DFT results

monoclinic Ba2SnTe3 (C2/c)
functional: r²SCAN+rVV10
energy above hull (E_hull): 51 meV/atom
cohesive energy per atom: 4.02 eV per atom
D_calc: 5.35 g/cc
spin-orbit-corrected formation energy per atom: -1.444 eV per atom

Lu2Cu(SO4)2(TeO3)2 (P-1)
functional: r²SCAN shifted to the HSE06 gap
589 nm refractive index for polarization 29° off the c-axis: 1.70
principal refractive index at 589 nm (50° from a): 1.78
principal refractive index at 589 nm (40° from a): 1.80